Simulation summary

With BLYP, we obtain for anatase-type ZrO₂ [No. 141] a cell volume (12 atoms) of 179.3 Å³.